Simulation summary

r²SCAN run on glassy Co–Cr–Zr (63 at.% Co, 20 at.% Cr and 17 at.% Zr) (remark: a learned potential made the glass) finished: S_vib(300 K) = 3.82 k_B per atom, ZPE = 33.3 meV per atom
r²SCAN run on glassy Fe–Co–Hf (59 at.% Fe, 21 at.% Co and 20 at.% Hf) (remark: a learned potential made the glass) finished: S_vib(300 K) = 3.92 k_B per atom, ZPE = 33.1 meV per atom
r2SCAN+rVV10 run on Si–Te glass (19 at.% Si and 81 at.% Te) (remark: a learned potential made the glass) finished: S_vib(300 K) = 5.54 k_B per atom, ZPE = 24.4 meV per atom
r2SCAN+rVV10 run on amorphous Hf38Zr29La21Mg12 oxide (remark: a learned potential made the glass) finished: S_vib(300 K) = 2.49 k_B per atom, ZPE = 64.3 meV per atom